Task: estimate the r2SCAN meta-GGA result for NiNbO4 [C2/m].
Answer: unit cell volume 288.7 Å³ and number of atoms in the cell 24

Task: estimate the DFT (PBE) result for orthorhombic EuMgAu [Pnma].
Answer: cell volume 302.2 Å³, number of formula units Z 4 and volume per atom 25.18 Å³